First-principles data

According to r²SCAN, VMn2Ni9 (space group No. 123) has a mean Bader basin volume (V) of 9.0 Å³, a mean Bader basin volume (Mn) of 10.1 Å³ and a mean Bader basin volume (Ni) of 11.6 Å³.

According to r2SCAN+rVV10, CH4EuNaO7P2 (space group No. 14) has a mean Bader basin volume (Na) of 8.5 Å³, a mean Bader basin volume (Eu) of 14.7 Å³, a mean Bader basin volume (H) of 3.4 Å³, a mean Bader basin volume (C) of 12.2 Å³, a mean Bader basin volume (P) of 3.3 Å³ and a mean Bader basin volume (O) of 15.6 Å³.

According to r2SCAN+rVV10, La6Os2PtBr3 (space group No. 12) has a mean Bader basin volume (La) of 24.3 Å³, a mean Bader basin volume (Os) of 32.6 Å³, a mean Bader basin volume (Pt) of 33.9 Å³ and a mean Bader basin volume (Br) of 36.2 Å³.

According to r2SCAN+rVV10, Tl2BeSiTe4 (space group I-42m) has a mean Bader basin volume (Tl) of 27.9 Å³, a mean Bader basin volume (Be) of 3.3 Å³, a mean Bader basin volume (Si) of 15.9 Å³ and a mean Bader basin volume (Te) of 39.7 Å³.

At the r²SCAN level, Sr2Ag15Zn2 (space group No. 166) shows a mean Bader basin volume (Sr) of 19.9 Å³, a mean Bader basin volume (Ag) of 20.2 Å³ and a mean Bader basin volume (Zn) of 17.5 Å³.

At the r²SCAN level, SrRh2Sn2 (space group No. 139) shows a mean Bader basin volume (Sr) of 19.5 Å³, a mean Bader basin volume (Rh) of 22.5 Å³ and a mean Bader basin volume (Sn) of 24.5 Å³.

According to r²SCAN, V2Cr4Ga3C3 (space group No. 15) has a mean Bader basin volume (V) of 9.3 Å³, a mean Bader basin volume (Cr) of 9.7 Å³, a mean Bader basin volume (Ga) of 16.8 Å³ and a mean Bader basin volume (C) of 10.0 Å³.

At the r²SCAN level, MgNi8 (space group No. 139) shows a mean Bader basin volume (Mg) of 4.7 Å³ and a mean Bader basin volume (Ni) of 11.8 Å³.

At the r2SCAN+rVV10 level, matlockite-type BaIF (space group P4/nmm) shows a mean Bader basin volume (Ba) of 25.2 Å³, a mean Bader basin volume (I) of 45.6 Å³ and a mean Bader basin volume (F) of 14.6 Å³.

At the r²SCAN level, Sc8Ag (space group I4/mmm) shows a mean Bader basin volume (Sc) of 21.2 Å³ and a mean Bader basin volume (Ag) of 35.9 Å³.

At the r²SCAN level, Ca5Ag2Cd (space group No. 140) shows a mean Bader basin volume (Ca) of 18.3 Å³, a mean Bader basin volume (Ag) of 42.7 Å³ and a mean Bader basin volume (Cd) of 66.2 Å³.

According to r²SCAN, Y3ThRu4 (space group No. 166) has a mean Bader basin volume (Y) of 14.4 Å³, a mean Bader basin volume (Th) of 21.1 Å³ and a mean Bader basin volume (Ru) of 24.1 Å³.

According to r²SCAN, InGa2Al (space group P4/mmm) has a mean Bader basin volume (In) of 22.7 Å³, a mean Bader basin volume (Ga) of 20.4 Å³ and a mean Bader basin volume (Al) of 14.5 Å³.

According to r²SCAN, ZnGa6Al (space group C2/m) has a mean Bader basin volume (Zn) of 15.9 Å³, a mean Bader basin volume (Ga) of 19.1 Å³ and a mean Bader basin volume (Al) of 12.6 Å³.

According to r²SCAN, KNaNdTaO5 (space group No. 129) has a mean Bader basin volume (K) of 20.1 Å³, a mean Bader basin volume (Na) of 8.1 Å³, a mean Bader basin volume (Nd) of 16.1 Å³, a mean Bader basin volume (Ta) of 10.5 Å³ and a mean Bader basin volume (O) of 16.2 Å³.

At the r²SCAN level, Sc6P2Te3S (space group No. 12) shows a mean Bader basin volume (Sc) of 11.5 Å³, a mean Bader basin volume (P) of 28.7 Å³, a mean Bader basin volume (Te) of 35.9 Å³ and a mean Bader basin volume (S) of 26.5 Å³.

At the r²SCAN level, La2Pd2Al (space group Immm) shows a mean Bader basin volume (La) of 23.3 Å³, a mean Bader basin volume (Pd) of 25.2 Å³ and a mean Bader basin volume (Al) of 19.4 Å³.

According to r2SCAN+rVV10, C12H10N2S2 (space group No. 4) has a mean Bader basin volume (C) of 10.6 Å³, a mean Bader basin volume (H) of 6.7 Å³, a mean Bader basin volume (N) of 15.7 Å³ and a mean Bader basin volume (S) of 25.5 Å³.

According to r2SCAN+rVV10, Ra2US6 (space group P42/nmc) has a mean Bader basin volume (Ra) of 29.7 Å³, a mean Bader basin volume (U) of 18.8 Å³ and a mean Bader basin volume (S) of 27.7 Å³.

According to r²SCAN, Hf2CuAuGa2 (space group No. 156) has a mean Bader basin volume (Hf) of 14.6 Å³, a mean Bader basin volume (Cu) of 15.7 Å³, a mean Bader basin volume (Au) of 23.9 Å³ and a mean Bader basin volume (Ga) of 17.1 Å³.

According to r2SCAN+rVV10, RbAgTiTe3 (space group P21/m) has a mean Bader basin volume (Rb) of 28.3 Å³, a mean Bader basin volume (Ag) of 20.9 Å³, a mean Bader basin volume (Ti) of 11.3 Å³ and a mean Bader basin volume (Te) of 40.2 Å³.

At the r²SCAN level, La5O2NS4 (space group C2/m) shows a mean Bader basin volume (La) of 20.6 Å³, a mean Bader basin volume (O) of 14.4 Å³, a mean Bader basin volume (N) of 18.4 Å³ and a mean Bader basin volume (S) of 29.1 Å³.

According to r²SCAN, La6Pt3Ge (space group No. 11) has a mean Bader basin volume (La) of 26.4 Å³, a mean Bader basin volume (Pt) of 36.8 Å³ and a mean Bader basin volume (Ge) of 36.9 Å³.

According to r²SCAN, Ni2Rh4GaAl (space group P4/mmm) has a mean Bader basin volume (Ni) of 10.3 Å³, a mean Bader basin volume (Rh) of 16.7 Å³, a mean Bader basin volume (Ga) of 10.7 Å³ and a mean Bader basin volume (Al) of 5.2 Å³.

At the r²SCAN level, CuHfSn2S5 (space group No. 36) shows a mean Bader basin volume (Cu) of 12.6 Å³, a mean Bader basin volume (Hf) of 12.2 Å³, a mean Bader basin volume (Sn) of 21.5 Å³ and a mean Bader basin volume (S) of 25.0 Å³.

According to r²SCAN, Ti4CoNi (space group No. 216) has a mean Bader basin volume (Ti) of 12.2 Å³, a mean Bader basin volume (Co) of 20.0 Å³ and a mean Bader basin volume (Ni) of 18.9 Å³.

At the r2SCAN+rVV10 level, Ba6Se3SCl2 (space group No. 12) shows a mean Bader basin volume (Ba) of 29.2 Å³, a mean Bader basin volume (Se) of 41.4 Å³, a mean Bader basin volume (S) of 37.7 Å³ and a mean Bader basin volume (Cl) of 33.5 Å³.

At the r2SCAN+rVV10 level, K7O2BrCl2 (space group No. 139) shows a mean Bader basin volume (K) of 22.1 Å³, a mean Bader basin volume (O) of 19.8 Å³, a mean Bader basin volume (Br) of 47.3 Å³ and a mean Bader basin volume (Cl) of 42.7 Å³.

According to r2SCAN+U, Na3Ca2WO6 (space group C2/m) has a mean Bader basin volume (Na) of 8.3 Å³, a mean Bader basin volume (Ca) of 11.4 Å³, a mean Bader basin volume (W) of 10.0 Å³ and a mean Bader basin volume (O) of 15.8 Å³.

At the r²SCAN level, AgAu5Zn6 (space group Immm) shows a mean Bader basin volume (Ag) of 17.0 Å³, a mean Bader basin volume (Au) of 20.2 Å³ and a mean Bader basin volume (Zn) of 11.6 Å³.

According to r2SCAN+rVV10, Pa2O2SeS2 (space group No. 166) has a mean Bader basin volume (Pa) of 16.9 Å³, a mean Bader basin volume (O) of 10.4 Å³, a mean Bader basin volume (Se) of 26.1 Å³ and a mean Bader basin volume (S) of 27.7 Å³.

At the r²SCAN level, ZrCu2Zn9 (space group No. 141) shows a mean Bader basin volume (Zr) of 17.1 Å³, a mean Bader basin volume (Cu) of 13.2 Å³ and a mean Bader basin volume (Zn) of 14.0 Å³.